Calculated properties

| Crystal | Symmetry | Functional | Result |
|---|---|---|---|
| zirconium silicate | #26 | MACE-MPA-0 (machine-learned potential) | unit cell volume (Z = 2) 215.2 Å³ |
| barium magnesium fluoride | #63 | r²SCAN+rVV10 | unit cell volume (Z = 4) 333.8 Å³ |
| S1 Se8 Sr10 Te1 | #65 | HSE06 | unit cell volume 1248 Å³; number of formula units Z 2; volume per atom 31.19 Å³ |
| ordered Hg0.25Zn0.75O | #31 | r²SCANh | unit cell volume 207.4 Å³; number of atoms in the cell 16 |
| O4 Sb1 Sc1 | #30 | r2SCAN | unit cell volume 139.2 Å³; number of atoms in the cell 12; volume per atom 11.60 Å³ |
| Ga1 Zn3 Zr2 | #25 | SG4 | unit cell volume (Z = 1) 100.4 Å³ |
| Ca1 K2 Mg1 P2 | #72 | r²SCAN+rVV10 | unit cell volume 664.3 Å³; number of atoms in the cell 24 |
| C1 Hf2 N4 | #164 | r2SCAN | unit cell volume (7 atoms) 85.89 Å³ |
| Ir1 Ti5 | #123 | HSEsol | unit cell volume 95.39 Å³; number of formula units Z 1; volume per atom 15.90 Å³ |
| Cu3 O3 Si1 | #1 | r2SCAN | unit cell volume (Z = 11) 984.8 Å³ |
| Cu2ZnGeTe4 | I-4 | HSE06+D3 | unit cell volume (16 atoms) 417.1 Å³ |
| BN | F-43m | CHGNet 0.3.0+D3(BJ) (machine-learned potential) | unit cell volume 46.76 Å³; number of atoms in the cell 8 |